DFT results

Fm-3m HoAs(100) on Cm AlGa3N4(010) [wurtzite (11-20)] / r2SCAN+rVV10 with HSE06 band edges (remark: this method failed a lab check: a barrier's change between two metals on one substrate; 4f levels left out) / n-type SBH: 1.47 eV / p-type SBH: 2.26 eV